DFT results

DFT (r2SCAN) predicts that Mg5TeSe3S (P2_1, monoclinic) has a magnetic moment of 0.00 μB per formula unit. DFT (r2SCAN) gives the copper zinc oxide Cu3Zn2O5 (R-3m, rhombohedral) (remark: another spin order may be lower) a magnetic moment of 3.0 μB per formula unit. DFT-PBE predicts that the strontium cobalt oxide SrCoO2 (P3_121, trigonal) (remark: other calculations of this phase find no net moment) has a magnetic moment of 3.00 μB per formula unit. DFT (r2SCAN) predicts that Zn2B2O5 (C2/c) has a magnetic moment of 0.00 μB per formula unit. DFT (r2SCAN) predicts that NaMnVF6 (P312) (remark: another spin order may be lower) has a magnetic moment of 7.00 μB per formula unit. hybrid DFT (HSE06) gives Ni2FeSbO6 (R3) a magnetic moment of 5.0 μB per formula unit. PBE+U predicts that GdSO4F (Pnma, orthorhombic) (remark: other calculations of this phase find no net moment) has a magnetic moment of 7.0 μB per formula unit. DFT (r2SCAN) gives the titanium cobalt silicide Ti2Co2Si (Immm, orthorhombic) a magnetic moment of 0.00 μB per formula unit. DFT-PBE predicts that the potassium calcium telluride K2CaTe2 (Ibam, orthorhombic) has a magnetic moment of 0.00 μB per formula unit. vdW-DF3-opt2 gives La2TeBr2 (P-3m1, trigonal) a magnetic moment of 0.00 μB per formula unit. vdW-DF-C09 predicts that VSnS2Se2 (P2/m, monoclinic) (remark: another spin order may be lower) has a magnetic moment of 0.72 μB per formula unit. DFT (r2SCAN) gives the silver copper fluoride AgCu2F6 (P2_1/c, monoclinic) a magnetic moment of 0.00 μB per formula unit. r2SCAN+U gives the rubidium cobalt fluoride RbCo2F6 (P2_1/m, monoclinic) a magnetic moment of 1.00 μB per formula unit. DFT (r2SCAN) predicts that the copper arsenide CuAs2 (P2_1/c, monoclinic) has a magnetic moment of 0.00 μB per formula unit. DFT (r2SCAN) gives Co3NiSn2 (P3) (remark: the magnetic order is undecided) a magnetic moment of 5.47 μB per formula unit. DFT-PBE gives the cesium copper chloride CsCuCl5 (C2/c, monoclinic) a magnetic moment of 1.00 μB per formula unit. DFT (r2SCAN) predicts that the hafnium tungsten silicide HfWSi (Pnma, orthorhombic) has a magnetic moment of 0.00 μB per formula unit. DFT-PBE gives intermetallic YbZr3Cu2 (P4/mmm, tetragonal) a magnetic moment of 0.00 μB per formula unit. DFT-PBEsol gives the palladium selenide Pd3Se (Cmcm, orthorhombic) a magnetic moment of 0.00 μB per formula unit. DFT-PBE predicts that intermetallic BaLu4Rh5 (P4/mmm, tetragonal) has a magnetic moment of 0.00 μB per formula unit. r2SCAN+rVV10 predicts that OsBr5Cl (P-1) has a magnetic moment of 0.00 μB per formula unit. r2SCAN+rVV10 predicts that intermetallic ScZrTc (P4/nmm, tetragonal) has a magnetic moment of 0.00 μB per formula unit. DFT-PBEsol predicts that SrSnGe2 (P4/mmm) has a magnetic moment of 0.00 μB per formula unit. DFT-PBEsol gives Nb4MnC2S4 (P2/m) (remark: other calculations of this phase find no net moment) a magnetic moment of 1.57 μB per formula unit. DFT-PBEsol gives the sodium actinium iron selenide NaAc2FeSe6 (Fm-3m, cubic) (remark: another spin order may be lower) a magnetic moment of 2.36 μB per formula unit. DFT (r2SCAN) gives intermetallic Sr3Al2Sn2 (Immm, orthorhombic) a magnetic moment of 0.00 μB per formula unit. PW91 predicts that Pd4FePt3 (I4/mmm) (remark: another spin order may be lower) has a magnetic moment of 4.93 μB per formula unit. DFT (r2SCAN) predicts that the cerium neptunium oxide Ce4NpO10 (I4/mmm, tetragonal) has a magnetic moment of 3.0 μB per formula unit. r2SCAN+U gives the magnesium chromium vanadium oxide Mg6Cr5VO24 (P2_1/m, monoclinic) (remark: the magnetic order is undecided) a magnetic moment of 1.00 μB per formula unit. DFT (r2SCAN) gives the manganese copper germanide Mn2Cu3Ge (P6_3/mmc, hexagonal) a magnetic moment of 0.00 μB per formula unit. DFT (r2SCAN) gives the barium copper arsenide BaCu8As4 (I4/m, tetragonal) a magnetic moment of 0.00 μB per formula unit. r2SCAN+rVV10 predicts that RbAuBr3Cl (C2, monoclinic) has a magnetic moment of 0.00 μB per formula unit.